DFT results

rhombohedral CaNiO2 [R-3m]
functional: r²SCAN
cell volume V (hexagonal axes, Z = 3): 132.5 Å³

hexagonal Cs4SnPBr3 [P-6m2]
functional: GGA-PBE
unit-cell volume (Z = 1): 468.6 Å³

tetragonal Si2CGe [P-4m2]
functional: PBE+D3(BJ)
volume of the unit cell (Z = 1): 59.61 Å³

B2 MnPd
functional: HSE
remark: not the ground state
cell volume (Z = 1): 31.29 Å³

Mg3RuPd2Si3 [P-62m]
functional: PET-OMAD-S (machine-learned potential)
unit cell volume (9 atoms): 134.0 Å³

Al2Cr3O12 [R-3]
functional: r2SCANh
volume of the conventional unit cell (hexagonal axes, 102 atoms): 1412 Å³

orthorhombic CaZn2Cu3 [Cmmm]
functional: r²SCAN
unit-cell volume: 188.4 Å³
number of formula units Z: 2
volume per atom: 15.70 Å³

rhombohedral MgAl2Se4 [R-3m]
functional: r2SCAN+rVV10
volume of the unit cell (hexagonal axes, Z = 3): 501.7 Å³
volume per atom: 23.89 Å³